Computed values

According to DFT (r2SCAN), YAl3C3 (yttrium aluminum carbide) in P6_3/mmc, No. 194 has a lowest ω_opt(Γ) (< 0 if imaginary) of 27.58 1/cm.